{"formula": "Ag5AuO4", "sg": "C2/m", "xc": "r²SCAN", "cell volume [Å³]": 331.0, "number of formula units Z": 2}
{"formula": "VGaO₃", "sg": "P6₃/mmc", "xc": "r²SCAN", "conventional cell volume (10 atoms) [Å³]": 103.9, "volume per atom [Å³]": 10.39}
{"formula": "Fe₂SbO₆", "sg": "C2/m", "xc": "r²SCAN", "volume of the unit cell (Z = 2) [Å³]": 206.8}
{"formula": "Cd2SnGeP2As2", "sg": "C2", "xc": "vdW-DF-C09", "unit cell volume [Å³]": 411.2, "number of formula units Z": 2}
{"formula": "Mn3PdP2", "sg": "Pmc21", "xc": "r²SCAN", "volume of the conventional unit cell [Å³]": 169.9, "number of atoms in the cell": 12}
{"formula": "TaWS4", "sg": "P1", "xc": "optB88-vdW", "volume of the conventional unit cell [Å³]": 112.8, "number of formula units Z": 1}
{"formula": "wurtzite mercury(II) selenide", "sg": "P6₃mc", "xc": "SevenNet-0 (machine-learned potential)", "unit-cell volume [Å³]": 123.6, "number of formula units Z": 2, "volume per atom [Å³]": 30.89}
{"formula": "CoMn", "sg": "Pm-3m", "xc": "HSE06", "remark": "doubtful", "unit cell volume [Å³]": 28.11, "number of atoms in the cell": 2}
{"formula": "KLaHfTiO₆", "sg": "F-43m", "xc": "PBE", "cell volume (Z = 4) [Å³]": 522.6}
{"formula": "C₄H₂N₃S₂", "sg": "P-1", "xc": "r2SCAN+rVV10", "cell volume (44 atoms) [Å³]": 527.1}
{"formula": "LaRuIrAs₂", "sg": "I-4m2", "xc": "MACE-MPA-0 (machine-learned potential)", "volume of the conventional unit cell [Å³]": 193.0, "number of formula units Z": 2}
{"formula": "LaRhP", "sg": "I4₁md", "xc": "PBEsol", "cell volume (Z = 4) [Å³]": 239.0}
{"formula": "Ti2CN", "sg": "Cm", "xc": "PBE", "unit-cell volume (Z = 6) [Å³]": 236.4}
{"formula": "Ga₄AlN₅", "sg": "R3m", "xc": "PET-MAD-S 1.6+D3(BJ) (machine-learned potential)", "unit-cell volume (hexagonal axes) [Å³]": 332.6, "number of formula units Z": 3, "volume per atom [Å³]": 11.09}
{"formula": "GeMg₄O₅", "sg": "I4/mmm", "xc": "PBEsol", "volume of the conventional unit cell [Å³]": 205.1, "number of atoms in the cell": 20, "volume per atom [Å³]": 10.25}
{"formula": "BeHg₃S₄", "sg": "I-42m", "xc": "PBEsol", "unit cell volume [Å³]": 351.4, "number of atoms in the cell": 16}